{"compound": "IrIn2BiO8", "space_group": "Cmmm, orthorhombic", "system": "+0.8% equibiaxial strain in (001)", "method": "DFT-r2SCAN", "average volume per atom [Å3/atom]": 12.9}
{"compound": "BiNiTeO6", "space_group": "P-31c", "method": "r²SCAN+U", "average volume per atom [Å3/atom]": 12.5}
{"compound": "Be2GeO4", "space_group": "R-3", "method": "DFT-r2SCAN", "average volume per atom [Å3/atom]": 9.4}
{"compound": "NiAgIn", "space_group": "Imma", "method": "r²SCAN+rVV10", "average volume per atom [Å3/atom]": 18.1}